Ti5Bi2As2 [Cmce, no. 64]
functional: r2SCAN
As quadrupolar coupling constant C_Q (absolute value): 12.8 MHz
highest As NQR frequency: 6.58 MHz

Cu3Ag4 [I4mm, no. 107]
functional: r2SCAN
ρλ figure of merit along the worst transport axis: 9.72 ×10⁻¹⁶ Ω m²

Ti13Ni2 [P-1, no. 2]
functional: r2SCAN
Fermi-level density of states: 1.03 per eV per atom

Rh (111) on MgWO4 (010)
functional: r²SCAN+rVV10
interface spacing: 2.10 Å

Ti2ZrC [C2/m, no. 12]
functional: r2SCAN
lowest ω_opt(Γ) (< 0 if imaginary): -26.46 cm^-1

Cu4Si [I4/m, no. 87], uniaxial [001] strain of +0.75%
functional: PET-MAD-S 1.6 (machine-learned potential)
lowest ω_opt(Γ) (< 0 if imaginary): 127.8 cm^-1

tetragonal yttrium disilicide
functional: r2SCAN
Fermi-level density of states: 0.41 per eV per atom

InGa2AlO6 [R-3, no. 148], neutral Al_i center, simulation box of 40 atoms
functional: r2SCAN
max. displacement of host atoms: 2.055 Å

RbNiInCl6 [P312, no. 149]
functional: r²SCAN+U+rVV10
d_NN(Ni–Cl): 2.42 Å
d_NN(In–Cl): 2.52 Å
d_NN(Rb–Cl): 3.23 Å

Cs2Mg2Au2Se3S [Cm]
functional: r2SCAN
frequency of the highest optical mode at Γ in the computed cell: 351.0 cm^-1
mixing enthalpy with respect to Cmme CsMgAuS2 and Cmme CsMgAuSe2: 1.420 meV/atom

K2P2S6 [Immm, no. 71]
functional: r²SCAN+rVV10 shifted to the HSE06 gap
static index of refraction (electronic only): 2.11
ε_∞: 4.44
refractive index n (λ = 589 nm): 2.21
Δn(λ → ∞): 0.208
birefringence value (Δn) at λ = 589 nm: 0.259
threshold energy for direct absorption of 1 per micrometer: 2.91 eV

CsEuAsS3 [P21/c, no. 14], T = 300 K
functional: r²SCAN+rVV10
frequency at which the normalised accumulated lattice thermal conductivity reaches 50%: 26 cm^-1
frequency at which the normalised accumulated lattice thermal conductivity reaches 90%: 80 cm^-1

CsSrVF6 [Imma]
functional: HSE06
maximum absolute local magnetic moment on V (atomic-sphere integration): 1.53 μB

AcCuPu2N4 [Cmcm, no. 63]
functional: r2SCAN
magnetisation μ_0M: 0.78 T
spin polarization of the density of states at the Fermi level: 100 %

La4Pt3Cu [Pm, no. 6]
functional: r2SCAN
stiffness matrix element C11: 103 GPa
stiffness matrix element C12: 73.2 GPa
stiffness matrix element C13: 60.3 GPa
stiffness matrix element C22: 106 GPa
stiffness matrix element C23: 63.8 GPa
stiffness matrix element C33: 100 GPa

Ag2Nb2SeS5 [Cm, no. 8]
functional: MS-B86bl
electronic density of states near the Fermi level (within about 0.2 eV): 0.046 states/eV per atom

BaCa2Mg [P4/mmm], Cu substituting for Mg, 1 in 8
functional: r2SCAN
electronic density of states near the Fermi level (within about 0.4 eV): 1.136 states/eV per atom

Nb3Al2C [P4132, no. 213], F_C center, site fraction 1/4
functional: PBEsol
energy of substitution: -0.38 eV

BeZnSi2P4 [I-4, no. 82], T = 300 K
functional: r2SCAN
lattice thermal conductivity along the a axis: 40 W/mK
κ_lat (b axis): 40 W/mK
κ_lat (c axis): 38 W/mK

Zn2Cd3S3Te2 [C2, no. 5]
functional: PBEsol
conduction-band effective mass: 0.10 m₀

AlN (aluminum nitride), W_i center
functional: r²SCAN with HSE06 band edges
remark: further charges may be stable
ZPL for capture of a valence-band hole (initial charge state +1): 3.02 eV
relaxation energy for hole capture in charge state +1: 0.65 eV
mean phonon energy ħω for hole capture at q = +1: 87 meV
classical barrier for nonradiative hole capture in charge state +1: 2.16 eV
luminescence band maximum for radiative capture of a hole by the defect with charge +1: 2.37 eV
emission FWHM at 300 K for hole capture in charge state +1: 0.58 eV

Mg3TiIr4 [P4/mmm, no. 123]
functional: r2SCAN
ħω_p (intraband, unscreened): 6.24 eV
minimum principal-axis bare plasma energy ħω_p,min: 6.16 eV
energy of the lowest plasmon mode: 19.13 eV
solar absorptance α_s (opaque): 39 %
visible light transmittance of a 10 nm film: 18 %
width of the photon-energy range with hyperbolic dispersion: 0.00 eV

Y2Pd2Al3 [C2/m, no. 12]
functional: r2SCAN
formation energy from the elements: -0.83 eV atom⁻¹

Tl2PbUBr8 [P-1]
functional: r²SCAN+U
hole mass along an axis tilted 11° from [1−11]: 1.7 m₀
hole mass along an axis tilted 18° from [1−1−1]: 3.3 m₀
hole mass along an axis tilted 2° from [110]: 7.1 m₀

ScTi2Mo2Tc2 [R-3m]
functional: r2SCAN
calculated band-gap energy: 0.00 eV

melilite-type Na2ZnV2O7, (100) face, NaO-terminated, with VO beneath, from the bulk band edges
functional: r2SCAN
surface electron affinity χ: 2.30 eV

Ti6ON2 [P-31m, no. 162]
functional: r2SCAN
formation energy from the elements: -1.59 eV atom⁻¹

Bi3In5S12 [C2/m, no. 12], S_Bi center, Wyckoff 4i, x = 0.32, y = 0, z = 0.77, growth conditions giving the defect its lowest formation energy
functional: r²SCAN with HSE06 band edges
remark: further charges may be stable
formation energy for E_F in the middle of the band gap: 1.00 eV

AgZnPO4 (silver zinc phosphate) [P21/c, no. 14]
functional: r2SCAN
remark: without LO-TO splitting
highest phonon wavenumber at q = 0 (without LO–TO splitting): 1090 cm^-1

Ba3Sb2S7 [C2/c, no. 15], T = 600 K
functional: r²SCAN+rVV10
frequency at which the normalised accumulated lattice thermal conductivity for 100 nm crystallites reaches 50%: 29 cm^-1
frequency at which the normalised accumulated lattice thermal conductivity for 100 nm crystallites reaches 90%: 63 cm^-1

AlRu2O6 [P42/mnm]
functional: r2SCAN
bulk modulus: 253 GPa

Pb2VO4 [I4/mmm, no. 139]
functional: TM
V/N: 13.6 A^3/atom